First-principles data

- LaC8 (space group P6/mmm): optB86b-vdW conventional cell volume (9 atoms) 101.7 Å³